{"compound": "β-Si3N4", "system": "Mg_Si-Va_N associate", "method": "r²SCAN", "transition level above valence band (+1/-1) [eV]": 0.65, "transition level above valence band (-1/-2) [eV]": 3.69, "transition level above valence band (-2/-3) [eV]": 4.36}
{"compound": "YP5", "space_group": "P21/m, No. 11", "system": "S_P, Wyckoff 4f, x = 0.29, y = 0.53, z = 0.4", "method": "HSE", "remark": "further charges may be stable", "transition level above valence band (+1/0) [eV]": 0.67, "transition level below conduction band (+1/0) [eV]": 0.04}
{"compound": "Mg4Nb2O9", "space_group": "P-3c1", "system": "interstitial H", "method": "DD-RSH-CAM", "transition level above valence band (+1/-1) [eV]": 5.05, "transition level below conduction band (+1/-1) [eV]": 1.78}
{"compound": "Sr2ZnP2", "space_group": "Cmc21, No. 36", "system": "Zn_P, Wyckoff position 4a (0, 0.17, 0.72)", "method": "DD-RSH-CAM", "remark": "further charges may be stable", "transition level above valence band (-1/-2) [eV]": 1.59, "transition level below conduction band (-1/-2) [eV]": 0.08}
{"compound": "MgCdZn2Te4", "space_group": "I-42m, No. 121", "system": "In_Cd", "method": "DD-RSH-CAM", "transition level above valence band (+1/-1) [eV]": 2.20, "transition level below conduction band (+1/-1) [eV]": 0.53}
{"compound": "AgIn(SO4)2", "space_group": "C2/m, No. 12", "system": "Sn_In", "method": "HSE", "transition level above valence band (+1/-1) [eV]": 2.49, "transition level below conduction band (+1/-1) [eV]": 1.82}
{"compound": "Hg3Se2Cl2", "space_group": "I213", "system": "Hg on Se's site", "method": "r²SCAN+rVV10 with HSE06 band edges", "transition level above valence band (+2/0) [eV]": 1.61, "transition level below conduction band (+2/0) [eV]": 1.28, "transition level above valence band (0/-2) [eV]": 2.58, "transition level below conduction band (0/-2) [eV]": 0.30}
{"compound": "K2Ge(IO3)6", "space_group": "R-3, No. 148", "system": "Cl_O, at (0.05, 0.57, 0.36), Wyckoff 18f", "method": "HSE", "remark": "further charges may be stable", "transition level above valence band (+1/-1) [eV]": 2.86, "transition level below conduction band (+1/-1) [eV]": 1.67}